Computed values

- anhydrous carnotite (KUVO6): r²SCAN shortest V–O distance 1.61 Å, shortest U–O distance 1.80 Å, shortest K–O distance 2.77 Å
- tetragonal iron iridium gallium germanide Fe4Ir2GaGe (P-4m2, No. 115): r²SCAN shortest Fe–Ir distance 2.55 Å, shortest Ir–Ge distance 2.55 Å, Fe–Fe nearest-neighbor distance 2.56 Å, shortest Fe–Ga distance 2.56 Å
- tetragonal La2AgZn2 intermetallic (P4/mbm, No. 127): r²SCAN Zn–Zn nearest-neighbor distance 2.72 Å, shortest Ag–Zn distance 2.81 Å, shortest La–Zn distance 3.14 Å
- orthorhombic lanthanum plutonium nitride La2PuN4 (Pbam, No. 55): r²SCAN shortest Pu–N distance 1.97 Å, shortest La–N distance 2.46 Å
- K2Li2PuO4 (C2/m): r2SCAN+U shortest Li–O distance 1.94 Å, shortest Pu–O distance 2.22 Å, shortest K–O distance 2.82 Å
- monoclinic K4Sr2SiP4 (Cc, No. 9): r2SCAN+rVV10 shortest Si–P distance 2.28 Å, shortest Sr–P distance 3.06 Å, shortest K–P distance 3.14 Å
- orthorhombic strontium cobalt tantalum oxide Sr3CoTaO7 (Fmm2, No. 42): r2SCAN+U shortest Ta–O distance 1.90 Å, shortest Co–O distance 1.97 Å, shortest Sr–O distance 2.33 Å
- tetragonal Ni2PtAl intermetallic (I-4m2, No. 119): r²SCAN shortest Ni–Al distance 2.58 Å, Ni–Ni nearest-neighbor distance 2.58 Å, shortest Ni–Pt distance 2.58 Å